Calculated properties

- pseudowollastonite-type strontium metasilicate, +3.6% (001) biaxial strain, out-of-plane dimension fixed: DFT-PBEsol ⟨σ$_∥$⟩ (tension positive) 4.739 GPa